First-principles data

| compound | space group | method | remark | result |
|---|---|---|---|---|
| Pt₂NiAl | P4/mmm | LAK | - | net magnetic moment 0.92 μB/formula unit |
| Zr₂MnIn₂S₆ | C2/m | AM05 | not the ground state | net magnetic moment per formula unit 5.00 μB |
| PaBC | Cmcm | DFT-r2SCAN | - | magnetic moment per formula unit 0.00 μB |
| Pb₂KSbTe₄ | P6₃/mmc | r²SCAN+rVV10 | - | total magnetic moment 0.00 μB per formula unit |
| MnRbCsF₆ | F4̄3m | PBE0 | - | magnetic moment per formula unit 3.00 μB |
| Sn₁₄AuCsTe₁₄ | I4/m | r²SCAN+rVV10 | - | net magnetic moment per formula unit 0.00 μB |
| TaSeBr₂ | Cmcm | rev-vdW-DF2 | - | total spin moment 0.00 μB per formula unit |
| W18O49 | P2/m | revPBE | - | total magnetic moment 0.00 μB per formula unit |
| Ni₃Co₂Fe | Cmmm | DFT-r2SCAN | - | magnetic moment 8.8 μB per formula unit |
| MoCu₂Cl₆ | R3̄ | HSE06+D3(BJ) | another spin order may be lower | total spin moment 2.00 μB per formula unit |
| AuCu₆Rh | Cmcm | DFT-r2SCAN | - | magnetic moment per formula unit 0.00 μB |
| hexagonal niobium disilicide | - | optB88-vdW | - | total magnetic moment per formula unit 0.00 μB |
| La3TaS7 | P63mc | DFT-r2SCAN | - | net magnetic moment per formula unit 0.00 μB |
| PtRu | P4/mmm | DFT-r2SCAN | - | net magnetic moment 0.00 μB/formula unit |
| Cu₃Ni₅ | R3̄m | DFT-r2SCAN | - | magnetic moment 2.68 μB/formula unit |
| PdRe₃Ti₄ | P4/mmm | DFT-r2SCAN | - | net moment 0.00 μB per formula unit |
| Sr₂NaNI₂ | R3̄m | DFT-r2SCAN | - | total spin moment 0.00 μB/formula unit |
| Mg₁₁As₄Se₅ | I4̄m2 | r²SCANh | - | net magnetic moment 0.00 μB/formula unit |
| NaAgCO3 | C2/m | DFT-r2SCAN | - | magnetic moment per formula unit 0.00 μB |
| BiPb₄In₂ | R3̄m | DFT (LDA) | - | total magnetic moment per formula unit 0.00 μB |
| TaTiO₄ | I4̄m2 | DFT-PBE | - | total spin moment per formula unit 0.75 μB |
| Ni2TaTe2 | Pnma | DFT-PBE | - | net magnetic moment per formula unit 0.00 μB |
| Mn₃MoAs₃ | C2/m | r²SCAN+rVV10 | - | magnetic moment 7.43 μB/formula unit |
| Eu₂Ca₃C₃P₂ | Pnma | DFT-r2SCAN | - | magnetic moment per formula unit 14.0 μB |